DFT results

Task: estimate the r2SCANh result for Zn3BeS4 [I-42m].
Answer: volume of the conventional unit cell 290.4 Å³, number of atoms in the cell 16 and volume per atom 18.15 Å³

Task: estimate the SevenNet-l3i5 (machine-learned potential) result for SrCaTiRuO6 [Pmmm].
Answer: volume of the unit cell (Z = 1) 121.2 Å³

Q: What does DFT-PBEsol give for BaLaO2I [I4mm]?
A: The volume of the unit cell (Z = 2) is 249.1 Å³.

Q: What does DFT-r2SCAN give for monostrontium ruthenate (SrRuO3) [R-3c]?
A: The conventional cell volume (hexagonal axes) is 363.9 Å³, the number of formula units Z is 6 and the volume per atom is 12.13 Å³.

Q: What does DFT-PBE give for Rh3Ir [Pmm2]?
A: The volume of the conventional unit cell is 56.78 Å³ and the number of atoms in the cell is 4.

Q: What does DFT-r2SCAN give for Fe2OCl4 [P21/m]?
A: The unit cell volume is 312.3 Å³ and the number of formula units Z is 2.

Q: What does DFT-r2SCAN give for chalcopyrite ZnSiSb2?
A: The unit cell volume is 440.3 Å³, the number of atoms in the cell is 16 and the volume per atom is 27.52 Å³.

Task: estimate the PET-MAD-S 1.6 (machine-learned potential) result for ScCu5 [F-43m].
Answer: cell volume (Z = 4) 314.7 Å³

Task: estimate the PET-MAD-S 1.6 (machine-learned potential) result for Pt10AuAlP2 [Pmmm].
Answer: unit cell volume (Z = 1) 214.5 Å³ and volume per atom 15.32 Å³

Task: estimate the PET-OMAD-S (machine-learned potential) result for Ge2C [Imma].
Answer: volume of the unit cell 177.8 Å³ and number of formula units Z 4

Task: estimate the rev-vdW-DF2 result for NiAs-type PtSn [P63/mmc].
Answer: conventional cell volume 82.16 Å³, number of formula units Z 2 and volume per atom 20.54 Å³

Q: What does DFT-r2SCAN give for Sc4Ru2NiGa [R-3m]?
A: The volume of the conventional unit cell (hexagonal axes, Z = 3) is 401.3 Å³.